Q: What does rVV10 give for O5 Pt2 S1 Si2 (Cm)?
A: The volume is 15 Å³ per atom.

Q: What does r2SCAN+rVV10 give for As3 Co2 La1 (Amm2)?
A: The volume is 18 Å³ per atom.

Task: estimate the r²SCAN result for Li1 Nb2 Te4 (P3m1).
Answer: volume 27 Å³ per atom

Task: estimate the HSE result for Cr2 Mo4 Ta3 (P-3m1).
Answer: volume 15 Å³ per atom